Simulation summary

Task: estimate the GGA-PBEsol result for a 10 um, 5E16/cm3 doped 3C-Al3GaN4 drift region.
Answer: energy above the binaries 19.3 meV per atom

Q: What does GGA-PBEsol give for a 6-micron 4H-C film with a doping level of 5E16/cm³?
A: The energy above the binaries is 9.4 meV per atom.

Task: estimate the GGA-PBEsol result for a 1.5 µm layer of doped (2 × 10¹⁵/cm³) Al3InAs4.
Answer: energy above the binaries 8.6 meV per atom

Task: estimate the GGA-PBEsol result for 0.95 µm of AlSb, doped to 1e15 cm⁻³.
Answer: energy above the binaries 0.0 meV per atom